First-principles data

Formula & Space group & System & Method & Remark & Result \\
\hline
Mo2Mn & I4/mmm & on the lattice of Nb2Mn & LDA (VWN) & - & computed energy band gap 0.00 eV \\
Ba$_{2}$Cu$_{2}$CmNbO$_{8}$ & P4/mmm & - & r2SCAN & - & splitting between the top valence band and the next same-spin band 0.12 eV \\
Ta-V-Fe compound Ta$_{6}$VFe & I4/mmm & - & r2SCAN & - & modulus of the V atomic spin moment with SO coupling 1.03 μ_B; total spin moment (SOC included) 1.21 μB per formula unit \\
lanthanum niobium oxide LaNb$_{7}$O$_{12}$ & P2$_{1}$/c & - & r2SCAN shifted to the HSE06 gap & - & long-wavelength index of refraction 3.13; high-frequency dielectric constant 9.77; refractive index at 589 nm 3.50; optical birefringence (λ → ∞) 0.251; birefringence at 589 nm 0.473; optical absorption edge at 1 μm⁻¹ (direct transitions only) 1.46 eV \\
calcium palladium germanide Ca$_{2}$Pd$_{2}$Ge & Fdd2 & - & r2SCAN+SOC & The undoped crystal's own electrons and holes change the coefficient by 10 μV/K or more up to 10²⁰ per cm³ at 300 K, up to 10²¹ at 600 K and up to 10²¹ at 900 K, and the second set's often at heavier doping and lower temperature too. Those values, of which some even have their sign reversed, hang on the overlap, and on giving electrons and holes the same relaxation time. HSE06 gives these bands no gap & Seebeck coefficient along c at zero doping and T = 300 K -77 μV K⁻¹; Seebeck coefficient along c at zero doping and T = 600 K -80 μV K⁻¹; Seebeck coefficient along c at zero doping and T = 900 K -52 μV K⁻¹ \\
LuB2C2 & P4/mbm & (101) surface, ending in Lu over BC & r2SCAN & - & work function φ 2.84 eV \\
monazite-type PbSeO$_{4}$ & - & evaluated at temperature T = 300 K & r2SCAN & - & κ$_{L}$ ∥ a (within one 100 nm grain) 0.96 W/mK; κ$_{L}$ ∥ b (within one 100 nm grain) 0.71 W/mK; κ$_{L}$ along c in a single 100 nm grain 0.80 W/mK \\
Sn$_{3}$H$_{12}$GaN & R3m & - & rVV10 & without LO-TO splitting & ω$_{max}$(Γ) 1908 cm-1 \\